{"formula": "Pt3Cu2Au", "sg": "P-3m1", "xc": "r²SCAN", "energy above hull [meV/atom]": 24, "cohesive energy [eV/atom]": 4.82, "states at Fermi level [per eV per atom]": 0.43, "unenhanced Sommerfeld coefficient [mJ/(mol K²)]": 6.12, "density [g/cm³]": 17.3, "formation energy with spin-orbit coupling [eV/atom]": -0.109}
{"formula": "ZrTiAsP", "sg": "P-6m2", "xc": "r²SCAN", "energy above hull [meV/atom]": 14, "cohesive energy [eV/atom]": 5.51, "states at Fermi level [per eV per atom]": 0.33, "unenhanced Sommerfeld coefficient [mJ/(mol K²)]": 3.16, "density [g/cm³]": 5.70}
{"formula": "CaRh3Sb2", "sg": "C2/m", "xc": "r²SCAN", "energy above hull [meV/atom]": 26, "cohesive energy [eV/atom]": 4.60, "states at Fermi level [per eV per atom]": 0.45, "unenhanced Sommerfeld coefficient [mJ/(mol K²)]": 6.42, "density [g/cm³]": 8.44, "formation energy with spin-orbit coupling [eV/atom]": -0.674}
{"formula": "FeBi2", "sg": "I4/mcm", "xc": "r²SCAN", "energy above hull [meV/atom]": 360, "cohesive energy [eV/atom]": 2.72, "states at Fermi level [per eV per atom]": 0.51, "unenhanced Sommerfeld coefficient [mJ/(mol K²)]": 3.63, "density [g/cm³]": 10.98, "formation energy with spin-orbit coupling [eV/atom]": 0.403}
{"formula": "Sc4AgAuGa2", "sg": "R-3m", "xc": "r²SCAN", "energy above hull [meV/atom]": 16, "cohesive energy [eV/atom]": 4.14, "states at Fermi level [per eV per atom]": 0.53, "unenhanced Sommerfeld coefficient [mJ/(mol K²)]": 10.00, "density [g/cm³]": 6.70, "formation energy with spin-orbit coupling [eV/atom]": -0.634}
{"formula": "TlMgRu2O8", "sg": "C2/m", "xc": "r²SCAN", "energy above hull [meV/atom]": 124, "cohesive energy [eV/atom]": 4.45, "states at Fermi level [per eV per atom]": 0.30, "unenhanced Sommerfeld coefficient [mJ/(mol K²)]": 8.6, "density [g/cm³]": 4.73, "formation energy with spin-orbit coupling [eV/atom]": -1.172}
{"formula": "MgRhIr2B", "sg": "P4/mmm", "xc": "r²SCAN", "energy above hull [meV/atom]": 85, "cohesive energy [eV/atom]": 5.87, "states at Fermi level [per eV per atom]": 0.40, "unenhanced Sommerfeld coefficient [mJ/(mol K²)]": 4.70, "density [g/cm³]": 12.76, "formation energy with spin-orbit coupling [eV/atom]": -0.333}
{"formula": "FePd4Au3", "sg": "P4/mmm", "xc": "r²SCAN", "energy above hull [meV/atom]": 10, "cohesive energy [eV/atom]": 4.05, "states at Fermi level [per eV per atom]": 0.48, "unenhanced Sommerfeld coefficient [mJ/(mol K²)]": 9.04, "density [g/cm³]": 14.24, "formation energy with spin-orbit coupling [eV/atom]": -0.134}
{"formula": "Mn6NiPdN2", "sg": "P4/mmm", "xc": "r²SCAN", "energy above hull [meV/atom]": 27, "cohesive energy [eV/atom]": 4.22, "states at Fermi level [per eV per atom]": 0.45, "unenhanced Sommerfeld coefficient [mJ/(mol K²)]": 10.6, "density [g/cm³]": 7.15}
{"formula": "Zr6NiSb2", "sg": "P-62m", "xc": "r²SCAN", "energy above hull [meV/atom]": 0.0, "cohesive energy [eV/atom]": 5.53, "states at Fermi level [per eV per atom]": 0.73, "unenhanced Sommerfeld coefficient [mJ/(mol K²)]": 15.57, "density [g/cm³]": 7.34, "formation energy with spin-orbit coupling [eV/atom]": -0.653}
{"formula": "LaAg2In2", "sg": "I4/mmm", "xc": "r²SCAN", "energy above hull [meV/atom]": 39, "cohesive energy [eV/atom]": 3.27, "states at Fermi level [per eV per atom]": 0.55, "unenhanced Sommerfeld coefficient [mJ/(mol K²)]": 6.50, "density [g/cm³]": 7.85}
{"formula": "Ba3PtIn3Sn2", "sg": "P-62m", "xc": "r²SCAN", "energy above hull [meV/atom]": 114, "cohesive energy [eV/atom]": 3.49, "states at Fermi level [per eV per atom]": 0.56, "unenhanced Sommerfeld coefficient [mJ/(mol K²)]": 11.88, "density [g/cm³]": 7.08, "formation energy with spin-orbit coupling [eV/atom]": -0.654}
{"formula": "ScTi2Cu4", "sg": "I4/mmm", "xc": "r²SCAN", "energy above hull [meV/atom]": 13, "cohesive energy [eV/atom]": 4.31, "states at Fermi level [per eV per atom]": 0.53, "unenhanced Sommerfeld coefficient [mJ/(mol K²)]": 8.68, "density [g/cm³]": 6.51}
{"formula": "VSbO2", "sg": "C2/m", "xc": "r2SCAN+U", "energy above hull [meV/atom]": 183, "states at Fermi level [per eV per atom]": 0.28, "unenhanced Sommerfeld coefficient [mJ/(mol K²)]": 2.68, "density [g/cm³]": 6.14, "formation energy with spin-orbit coupling [eV/atom]": -1.701}
{"formula": "SrPd9Ga3", "sg": "C2/m", "xc": "r²SCAN", "energy above hull [meV/atom]": 49, "cohesive energy [eV/atom]": 4.20, "states at Fermi level [per eV per atom]": 0.38, "unenhanced Sommerfeld coefficient [mJ/(mol K²)]": 11.8, "density [g/cm³]": 9.88}
{"formula": "SrIn2", "sg": "Imma", "xc": "r²SCAN", "energy above hull [meV/atom]": 25, "cohesive energy [eV/atom]": 2.79, "states at Fermi level [per eV per atom]": 0.28, "unenhanced Sommerfeld coefficient [mJ/(mol K²)]": 2.01, "density [g/cm³]": 5.88}
{"formula": "CaPa2F11", "sg": "Ibam", "xc": "r²SCAN", "energy above hull [meV/atom]": 36, "cohesive energy [eV/atom]": 5.87, "states at Fermi level [per eV per atom]": 0.57, "unenhanced Sommerfeld coefficient [mJ/(mol K²)]": 18.6, "density [g/cm³]": 4.88, "formation energy with spin-orbit coupling [eV/atom]": -4.130}
{"formula": "Sr2Pt3GaSn4", "sg": "P-4m2", "xc": "r²SCAN", "energy above hull [meV/atom]": 39, "cohesive energy [eV/atom]": 4.41, "states at Fermi level [per eV per atom]": 0.39, "unenhanced Sommerfeld coefficient [mJ/(mol K²)]": 9.1, "density [g/cm³]": 9.23, "formation energy with spin-orbit coupling [eV/atom]": -0.735}
{"formula": "HfPt6Zn5", "sg": "Cmmm", "xc": "r²SCAN", "energy above hull [meV/atom]": 7, "cohesive energy [eV/atom]": 4.73, "states at Fermi level [per eV per atom]": 0.19, "unenhanced Sommerfeld coefficient [mJ/(mol K²)]": 5.4, "density [g/cm³]": 15.68, "formation energy with spin-orbit coupling [eV/atom]": -0.717}
{"formula": "Mg2Ni12P7", "sg": "P-3", "xc": "r²SCAN", "energy above hull [meV/atom]": 10, "cohesive energy [eV/atom]": 4.52, "states at Fermi level [per eV per atom]": 0.67, "unenhanced Sommerfeld coefficient [mJ/(mol K²)]": 33.0, "density [g/cm³]": 6.48}
{"formula": "Ti2Ta2Zn", "sg": "Fmmm", "xc": "r²SCAN", "energy above hull [meV/atom]": 64, "cohesive energy [eV/atom]": 5.40, "states at Fermi level [per eV per atom]": 0.92, "unenhanced Sommerfeld coefficient [mJ/(mol K²)]": 10.85, "density [g/cm³]": 10.24, "formation energy with spin-orbit coupling [eV/atom]": -0.049}
{"formula": "YTi6Ge4", "sg": "R-3m", "xc": "r²SCAN", "energy above hull [meV/atom]": 100, "cohesive energy [eV/atom]": 5.01, "states at Fermi level [per eV per atom]": 0.66, "unenhanced Sommerfeld coefficient [mJ/(mol K²)]": 17.2, "density [g/cm³]": 5.76}
{"formula": "TiPd6Cu", "sg": "P4/mmm", "xc": "r²SCAN", "energy above hull [meV/atom]": 19, "cohesive energy [eV/atom]": 4.53, "states at Fermi level [per eV per atom]": 0.77, "unenhanced Sommerfeld coefficient [mJ/(mol K²)]": 14.48, "density [g/cm³]": 10.75}
{"formula": "RuCl2F5", "sg": "P-1", "xc": "r2SCAN+rVV10", "energy above hull [meV/atom]": 54, "cohesive energy [eV/atom]": 3.17, "states at Fermi level [per eV per atom]": 0.32, "unenhanced Sommerfeld coefficient [mJ/(mol K²)]": 5.92, "density [g/cm³]": 3.21}